DFT results

InZr3Se4 (Pm-3m) / PBEsol / unit cell volume (8 atoms) 168.5 Å³ / volume per atom 21.06 Å³
Zr5W3 (P4/mmm) / PBEsol / unit-cell volume (Z = 1) 154.3 Å³
Bi2TaVO8 (P2/c) / PBEsol / volume of the conventional unit cell 358.4 Å³ / number of formula units Z 2
Na2FeGeO4 (Pmn21) / PBE+U / unit-cell volume 226.4 Å³ / number of formula units Z 2 / volume per atom 14.15 Å³
B2PN (Amm2) / r²SCAN+rVV10 / volume of the unit cell (8 atoms) 99.04 Å³ / volume per atom 12.38 Å³
Hf4VC5 (I4/mmm) / MACE-MPA-0 (machine-learned potential) / volume of the conventional unit cell (20 atoms) 239.4 Å³ / volume per atom 11.97 Å³
BeTlBr3 (C2/m) / PBEsol / unit cell volume 567.3 Å³ / number of atoms in the cell 20 / volume per atom 28.36 Å³
lead iodide (PbI2) (Pnma) / r²SCAN+rVV10 / cell volume (Z = 4) 458.6 Å³ / volume per atom 38.22 Å³
Ca2FeMoO6 (C2/m) / r²SCAN+U / volume of the conventional unit cell 235.0 Å³ / number of atoms in the cell 20 / volume per atom 11.75 Å³
Ca2HfTiO6 (P2_1/c) / r2SCAN / unit-cell volume 238.4 Å³ / number of formula units Z 2
TiRu2Al (P4/mmm) / SevenNet-0 (machine-learned potential) / unit cell volume (4 atoms) 56.76 Å³
Sr2ScO3H (I4mm) / LDA / unit-cell volume 200.3 Å³ / number of formula units Z 2
TlBa2TaO6 (R-3) / r2SCAN / volume of the conventional unit cell (hexagonal axes) 449.1 Å³ / number of atoms in the cell 30
MgNa2SnSe4 (C2/m) / PBE / unit cell volume 386.8 Å³ / number of formula units Z 2
ZnLaLuSiO6 (R3) / PBEsol / volume of the unit cell (hexagonal axes, Z = 3) 324.0 Å³ / volume per atom 10.80 Å³
copper indium diselenide (CuInSe2) (R-3m) / HISS / volume of the conventional unit cell (hexagonal axes) 244.8 Å³ / number of formula units Z 3
IrSn2 (Fm-3m) / PET-OMAD-S (machine-learned potential) / unit cell volume 254.5 Å³ / number of atoms in the cell 12
Mg3IrNi2In3 (P-62m) / PBEsol / unit cell volume 151.4 Å³ / number of atoms in the cell 9
CdPbN2 (I-42d) / CAM-B3LYP / unit-cell volume 267.3 Å³ / number of formula units Z 4
Zn3S2Se (R3m) / Stillinger-Weber (force field) / volume of the conventional unit cell (hexagonal axes, 18 atoms) 375.7 Å³ / volume per atom 20.87 Å³
InSiSe3 (R-3) / r²SCAN+rVV10 / volume of the unit cell (hexagonal axes) 748.8 Å³ / number of atoms in the cell 30
AsSeBr (P3m1) / HSE06+D3 / unit cell volume 78.19 Å³ / number of formula units Z 1 / volume per atom 26.06 Å³
K2ThGeSeS3 (Pm) / PBEsol / cell volume 213.5 Å³ / number of atoms in the cell 8
SnZnTe2 (R3m) / PBE+D3(BJ) / conventional cell volume (hexagonal axes, 12 atoms) 384.0 Å³ / volume per atom 32.00 Å³
Cu8Os(BC2N2)(BC4N4)7(CN)N (P1) / r2SCAN / unit cell volume 1254 Å³ / number of atoms in the cell 80
rock-salt potassium chloride / optB88-vdW / cell volume V (8 atoms) 243.8 Å³ / volume per atom 30.48 Å³
AgNi2Sn (Fm-3m) / revPBE / cell volume 244.4 Å³ / number of atoms in the cell 16
NiAsP7 (C2/m) / r²SCAN+rVV10 / unit cell volume (Z = 4) 657.4 Å³
fluorite-type platinum dialuminide (Fm-3m) / PET-MAD-S 1.6 (machine-learned potential) / cell volume 206.9 Å³ / number of atoms in the cell 12
Li2InGaTe4 (I-42m) / PET-OMat-S (machine-learned potential) / unit cell volume 514.2 Å³ / number of formula units Z 2
Nb3AsP2 (C2) / LDA / conventional cell volume (Z = 4) 378.5 Å³
Hf5Mo4Fe (P4/mmm) / r2SCAN / volume of the conventional unit cell 175.2 Å³ / number of formula units Z 1